With r²SCAN, we obtain for V2AlFe5 (space group C222) (remark: doubtful; another spin order may be lower) a total spin moment of 8.08 μB/formula unit.
Calculations on AlWO₃ (space group R3c) with r²SCAN+U yield a total spin moment of 0.00 μB/formula unit.
Calculations on Pb2CdAuO6 (space group Cmmm) with PBEsol yield a magnetic moment of 0.00 μB per formula unit.
With r²SCAN, we obtain for Mn₂Ru₂RhSn (space group P-3m1) a net magnetic moment of 0.00 μB per formula unit.
Calculations on RhPdSb (space group P4/nmm) with r²SCAN yield a net magnetic moment of 0.00 μB per formula unit.
Calculations on HgGeTeO₆ (space group P312) with HSE06 yield a magnetic moment of 0.00 μB per formula unit.
Calculations on ZrMn₃In₆ (space group Pm) with r²SCAN (remark: another spin order may be lower) yield a total spin moment of 11.48 μB/formula unit.
With r²SCAN+rVV10, we obtain for Cu₂MgTe₂ (space group P-3m1) a net moment per formula unit of 0.00 μB.
With r²SCAN+SOC, we obtain for NbCo₂Zn (space group Fm-3m) (remark: other calculations of this phase find no net moment) a total spin moment per formula unit of 1.06 μB.
With r²SCAN, we obtain for Bi₄MgNb₂O₁₂ (space group I4/mmm) a total magnetic moment per formula unit of 0.00 μB.
With r²SCAN, we obtain for Heusler-type Mn₃Si a magnetic moment per formula unit of 1.0 μB.
Calculations on Cs₂ZrTe₂S (space group Cmc2₁) with r²SCAN+rVV10 yield a total magnetic moment of 0.00 μB/formula unit.
Calculations on K₂VBr₆ (space group C2/m) with r²SCAN+SOC yield a total magnetic moment of 1.00 μB per formula unit.
With HSE06, we obtain for Sr₄MnCuO₆ (space group C2/m) (remark: another spin order may be lower) a magnetic moment per formula unit of 4.00 μB.
Calculations on Ag₂FeSnS₄ (space group Fmm2) with BEEF-vdW yield a magnetic moment of 0.00 μB per formula unit.
With r²SCAN, we obtain for Bi₂NiO₆ (space group P4₂/mnm) a total magnetic moment of 0.00 μB/formula unit.